When a slab cut parallel to the (11-20) plane of Sr₂AsI (~9 Å thick, indexed on the ordered crystal's axes, outermost As replaced by P) is calculated with HSEsol, the calculated band gap is 1.8 eV.

We ran HSE06 on Mg4VS5 (space group I4/m) and found that its calculated band gap is 3.1 eV.

When Na₃Np₂NbN₆ (space group P-1) is calculated with HSE06, the calculated band gap is 1.0 eV.

When AgCuFe₂O₄ (space group P-6m2) is calculated with HSE06, the calculated band gap is 1.6 eV.

When Tl₂PaNpSe₄ (space group P2/m) is calculated with HSE06, the calculated band gap is 0.0 eV.

When C₄H₃P₃ (space group Pc) is calculated with r2SCAN+D4, the calculated band gap is 1.8 eV.

We ran r2SCAN0 on cubic NaClO₃ and found that its calculated band gap is 8.8 eV.

When TlZnAsO4 (space group P21) is calculated with HSE06, the calculated band gap is 4.6 eV.